With r2SCAN+SOC, we obtain for Li3RhH4 (Cmcm) a spin splitting of the valence band of 0.00 meV, a VB spin-splitting coefficient α of 0.00 eV Å, a SOC-induced conduction-band spin splitting of 0.00 meV and a conduction-band spin-splitting coefficient α of 0.00 eV Å.
With r2SCAN+rVV10, we obtain for Ni2GaAlS5 (R3m) a net magnetic moment μ of 0.0 μB/atom.
With r2SCAN+rVV10, we obtain for F-43m AlSb(110) covered by I4/mmm Bi2O2Te(103) an interface separation energy of 1.03 J m-2, a shortest nearest-neighbor distance across the interface of 1.75 Å and an interfacial dipole of -0.479 eV.
Calculations on ZrRu2N (P4/nmm) with DFT (r2SCAN) (remark: doubtful) yield a formation energy from the elements of -0.7 eV per atom.